DFT results

| compound | space group | functional | result |
|---|---|---|---|
| scheelite-type sodium bismuth double tungstate | I-4 | DFT (r2SCAN) | field gradient Vzz (Na) -0.33 ×10²¹ V/m²; field gradient's asymmetry (Na) 0.00; quadrupole coupling size (Na) 0.819 MHz; highest NQR line (Na) 0.410 MHz; field gradient Vzz (Bi) -2.00 ×10²¹ V/m²; field gradient's asymmetry (Bi) 0.00 |
| RhSi4 | P3121 | DFT (r2SCAN) | field gradient Vzz (Rh) -1.44 ×10²¹ V/m²; field gradient's asymmetry (Rh) 0.89 |
| Ti3Ta2B6 | Cmmm | DFT (r2SCAN) | field gradient Vzz (Ta) -10.0 ×10²¹ V/m²; field gradient's asymmetry (Ta) 0.87; quadrupole coupling size (Ta) 767 MHz; highest NQR line (Ta) 151 MHz |
| Y2GeSi2 | Immm | DFT (r2SCAN) | field gradient Vzz (Si) -4.62 ×10²¹ V/m²; field gradient's asymmetry (Si) 0.43 |
| Ag3ZrF7 | Cm | DFT (r2SCAN) | field gradient Vzz (Zr) 2.49 ×10²¹ V/m²; field gradient's asymmetry (Zr) 0.67; quadrupole coupling size (Zr) 10.6 MHz; highest NQR line (Zr) 2.97 MHz |
| Y2RuPt | P4/mmm | DFT (r2SCAN) | field gradient Vzz (Y) -1.71 ×10²¹ V/m²; field gradient's asymmetry (Y) 0.97; field gradient Vzz (Ru) -4.59 ×10²¹ V/m²; field gradient's asymmetry (Ru) 0.00; quadrupole coupling size (Ru) 51.1 MHz; highest NQR line (Ru) 15.3 MHz |
| K4Pu3HfS8 | R-3m | r2SCAN+rVV10 | field gradient Vzz (Hf) -0.24 ×10²¹ V/m²; field gradient's asymmetry (Hf) 0.00; quadrupole coupling size (Hf) 19.2 MHz; highest NQR line (Hf) 4.10 MHz |
| Tl2Cu(SeO3)2 | C2/m | r2SCAN+U+rVV10 | field gradient Vzz (Tl) -17.7 ×10²¹ V/m²; field gradient's asymmetry (Tl) 0.16; field gradient Vzz (Cu) -6.37 ×10²¹ V/m²; field gradient's asymmetry (Cu) 0.02; quadrupole coupling size (Cu) 33.9 MHz; highest NQR line (Cu) 16.9 MHz |
| (NH4)2HAsO4 | P21/c | r2SCAN+rVV10 | field gradient Vzz (As) 7.24 ×10²¹ V/m²; field gradient's asymmetry (As) 0.23; quadrupole coupling size (As) 54.4 MHz; highest NQR line (As) 27.5 MHz |
| ditungsten nitride (W2N) | P63/mmc | DFT (r2SCAN) | field gradient Vzz (W) -1.61 ×10²¹ V/m²; field gradient's asymmetry (W) 0.00; field gradient Vzz (N) 0.73 ×10²¹ V/m²; field gradient's asymmetry (N) 0.00; quadrupole coupling size (N) 0.362 MHz; highest NQR line (N) 0.271 MHz |
| KUAu2Sb2 | P-3m1 | r2SCAN+rVV10 | field gradient Vzz (K) -0.25 ×10²¹ V/m²; field gradient's asymmetry (K) 0.07; quadrupole coupling size (K) 0.366 MHz; highest NQR line (K) 0.183 MHz; field gradient Vzz (Sb) -21.8 ×10²¹ V/m²; field gradient's asymmetry (Sb) 0.00 |
| RbAgPuS3 | Cmcm | r2SCAN+rVV10 | field gradient Vzz (Rb) 2.49 ×10²¹ V/m²; field gradient's asymmetry (Rb) 0.06; quadrupole coupling size (Rb) 8.04 MHz; highest NQR line (Rb) 4.02 MHz; field gradient Vzz (Ag) -4.51 ×10²¹ V/m²; field gradient's asymmetry (Ag) 0.17 |
| La2ScRh3As4 | P-4m2 | DFT (r2SCAN) | field gradient Vzz (La) -0.47 ×10²¹ V/m²; field gradient's asymmetry (La) 0.60; quadrupole coupling size (La) 2.34 MHz; highest NQR line (La) 0.482 MHz; field gradient Vzz (Sc) 1.44 ×10²¹ V/m²; field gradient's asymmetry (Sc) 0.00 |
| Ba2Ag3AuBi4 | P-4m2 | r2SCAN+rVV10 | field gradient Vzz (Ba) 1.17 ×10²¹ V/m²; field gradient's asymmetry (Ba) 0.23; quadrupole coupling size (Ba) 6.69 MHz; highest NQR line (Ba) 3.37 MHz |
| CaPd3B | P21/m | DFT (r2SCAN) | field gradient Vzz (Ca) -1.12 ×10²¹ V/m²; field gradient's asymmetry (Ca) 0.01; quadrupole coupling size (Ca) 1.10 MHz; highest NQR line (Ca) 0.237 MHz; field gradient Vzz (B) 0.36 ×10²¹ V/m²; field gradient's asymmetry (B) 0.86 |
| Be4B6O12S | I-43m | DFT (r2SCAN) | field gradient Vzz (Be) -0.012 ×10²¹ V/m²; field gradient's asymmetry (Be) 0.00; quadrupole coupling size (Be) 0.015 MHz; highest NQR line (Be) 0.007 MHz; field gradient Vzz (B) 0.022 ×10²¹ V/m²; field gradient's asymmetry (B) 0.00 |